First-principles data

C26H10N4 in P-1, No. 2, pressure: 2 GPa by rVV10 (remark: doubtful: the cell isn't fully relaxed) → lowest optical-branch frequency at the BZ center (negative for an imaginary mode) 54.48 cm⁻¹
cubic BaBiO3 in Fm-3m, No. 225 by r2SCAN+SOC (remark: The undoped crystal's own electrons and holes change the coefficient by 10 μV/K or more up to 10²⁰ per cm³ at 300 K, up to 10²¹ at 600 K and up to 10²¹ at 900 K, and the second set's often at heavier doping and lower temperature too. Those values, of which some even have their sign reversed, hang on the overlap, and on giving electrons and holes the same relaxation time. r2SCAN can close a real gap. HSE06 gives these bands a gap of 0.26 eV) → undoped thermopower S at 300 K with relaxation time inversely proportional to the DOS -83 uV/K, undoped thermopower S at 600 K with relaxation time inversely proportional to the DOS -71 uV/K, undoped thermopower S at 900 K with relaxation time inversely proportional to the DOS -64 uV/K
RbFe(CO3)2 in R-3 by r2SCAN+U shifted to the HSE06 gap → long-wavelength refractive index 1.73, ion-clamped dielectric constant 2.99, optical constant n at 589 nm 1.78, Δn(λ → ∞) 0.220, optical birefringence at 589 nm 0.248, νd 18
TiMoB2 in Amm2, No. 38 by r2SCAN meta-GGA → unscreened plasma frequency 3.28 eV, vF,rms 5.03 ×10⁵ m/s, λ × ρ0 24.5 ×10⁻¹⁶ Ω m², smallest intraband plasma frequency 2.78 eV, largest principal value of ωp 3.51 eV, ρ0λ along the best axis 20.9 ×10⁻¹⁶ Ω m²
PbMg40Zn7N32 in Imm2, No. 44 by r2SCANh → formation enthalpy -0.65 eV/atom
Ni2B in I4/mcm, No. 140, isolated Si solute atom by r2SCAN meta-GGA (remark: it replaces B) → solution enthalpy at the solid solubility limit 0.67 eV, volume difference relative to the pure host 7.5 Å³ per solute atom
La2Mg3In4 in Cmce, No. 64 by r2SCAN meta-GGA → imaginary dielectric function ε2 (interband only) at 3 eV 12, imaginary dielectric function ε2 (interband only) at 5 eV 5.3
WPt5Zn4 in P4/mmm, No. 123 by r2SCAN meta-GGA → average interband ε₂ between 800 and 2500 nm 43
Sc2MgIn2 in P4/mbm, No. 127 by r2SCAN meta-GGA → NN In–In separation 2.85 angstrom, minimum magnesium–indium bond distance d_min 2.94 angstrom, minimum scandium–indium bond distance d_min 2.95 angstrom
black P in Cmce, No. 64, +3% shear deformation between [100] and [001] by r2SCAN+D3(BJ) → lowest optical-branch frequency at the BZ center (negative for an imaginary mode) 133.8 cm⁻¹
Zn2Ga6Sn in C2/m, No. 12 by r2SCAN meta-GGA → bare intraband plasma frequency ħω_p 7.62 eV, minimum unscreened plasma energy over polarizations 7.37 eV, lowest volume plasmon energy Ep 13.73 eV, plasmonic quality factor −ε1/ε2 at 633 nm 1.2, αs (opaque sample) 16 %, T_lum (film thickness 10 nm) 10 %
Sr2Ca3Sb4 in P21/c, No. 14 by r2SCAN+SOC (remark: The undoped crystal's own electrons and holes change the coefficient by 10 μV/K or more up to 10¹⁸ per cm³ at 300 K, up to 10²⁰ at 600 K and up to 10²⁰ at 900 K, and the second set's often at heavier doping and lower temperature too. Those values, of which some even have their sign reversed, hang on the gap, and on giving electrons and holes the same relaxation time. r2SCAN usually makes a gap too narrow. HSE06 gives these bands a gap of 0.52 eV) → ni(300 K) 4.2e+17 cm^-3, ni(600 K) 1.9e+19 cm^-3, ni(900 K) 8.8e+19 cm^-3